Calculated properties

compound  symmetry  method  result
MgYPd  Pnma, orthorhombic  PBEsol  unit cell volume 252.3 Å³; number of atoms in the cell 12
Al4GeO8  C2/m, monoclinic  MACE-MPA-0 (machine-learned potential)  unit-cell volume (26 atoms) 265.5 Å³; volume per atom 10.21 Å³
Bi3SbTe6  R-3m  PET-OMat-S+D3(BJ) (machine-learned potential)  unit cell volume (hexagonal axes) 2005 Å³; number of formula units Z 6; volume per atom 33.41 Å³
NbMoTaVS8  Pmmm, orthorhombic  PBE  unit cell volume 232.4 Å³; number of formula units Z 1; volume per atom 19.37 Å³
WTa2S2Te4  P3m1  rev-vdW-DF2  cell volume 215.7 Å³; number of formula units Z 1
Hf2GaAs3  P-4m2, tetragonal  PBEsol  conventional cell volume (6 atoms) 108.2 Å³; volume per atom 18.03 Å³
Ag5Ta2Nb3S10  R3m, rhombohedral  r2SCAN+rVV10  volume of the unit cell (hexagonal axes, 60 atoms) 1076 Å³
Cs2CaO2  P-3m1  r²SCAN  volume of the conventional unit cell (5 atoms) 119.7 Å³